Crystal	Symmetry	Theory	Result
La2ZrIr4Ga3	P-4m2	DFT (r2SCAN)	number of electrons in occupied 5d states per Ir atom 8.0; band center ε_5d − E_F of occupied Ir states -2.68 eV; number of electrons in occupied 4s states per Ga atom 1.2; band center ε_4s − E_F of occupied Ga states -7.11 eV; number of electrons in occupied 4p states per Ga atom 2.2; band center ε_4p − E_F of occupied Ga states -3.17 eV
Y2PdPtGa4	Amm2, orthorhombic	DFT (r2SCAN)	number of electrons in occupied 4s states per Ga atom 1.1; band center ε_4s − E_F of occupied Ga states -6.78 eV; number of electrons in occupied 4p states per Ga atom 2.2; band center ε_4p − E_F of occupied Ga states -3.02 eV
Hf3Mn8Al	P3m1, trigonal	DFT (r2SCAN)	number of electrons in occupied 5d states per Hf atom 3.3; band center ε_5d − E_F of occupied Hf states -2.01 eV; number of electrons in occupied 3d states per Mn atom 5.7; band center ε_3d − E_F of occupied Mn states -2.68 eV; number of electrons in occupied 3p states per Al atom 2.7; band center ε_3p − E_F of occupied Al states -3.10 eV
gadolinium zirconate	P21/c, monoclinic	DFT (r2SCAN)	number of electrons in occupied 2p states per O atom 4.9; mean energy of the filled oxygen 2p states measured from the valence band edge -1.91 eV
V4Cr2Zn3C3	C2/c, monoclinic	DFT (r2SCAN)	number of electrons in occupied 3d states per V atom 4.0; band center ε_3d − E_F of occupied V states -2.48 eV; number of electrons in occupied 3d states per Cr atom 5.1; band center ε_3d − E_F of occupied Cr states -2.41 eV; number of electrons in occupied 3d states per Zn atom 9.9; band center ε_3d − E_F of occupied Zn states -7.08 eV
C12H17Cl2NO4	P-1, triclinic	r²SCAN+rVV10	number of electrons in occupied 2p states per N atom 3.3; mean energy of the filled nitrogen 2p states measured from the valence band edge -7.52 eV; number of electrons in occupied 3p states per Cl atom 5.1; mean energy of the filled chlorine 3p states measured from the valence band edge -3.53 eV
Ca6Sb2ON	Fm-3m, cubic	DFT (r2SCAN)	number of electrons in occupied 5s states per Sb atom 1.8; band center ε_5s − E_F of occupied Sb states -10.50 eV; number of electrons in occupied 5p states per Sb atom 4.9; band center ε_5p − E_F of occupied Sb states -3.65 eV; number of electrons in occupied 2p states per O atom 5.4; band center ε_2p − E_F of occupied O states -5.87 eV
LaCuGa11	C2/m, monoclinic	DFT (r2SCAN)	number of electrons in occupied 4s states per Ga atom 1.1; band center ε_4s − E_F of occupied Ga states -5.83 eV; number of electrons in occupied 4p states per Ga atom 1.9; band center ε_4p − E_F of occupied Ga states -4.24 eV